| Formula | Functional | Remark | n-type Schottky barrier [eV] | p-type Schottky barrier [eV] |
|---|---|---|---|---|
| cubic terbium arsenide (100)/orthorhombic Na2PtO2(010) stack | r2SCAN+rVV10 with HSE06 band edges | this method failed a lab check: a barrier's change between two metals on one substrate; 4f levels left out | 1.47 | 1.71 |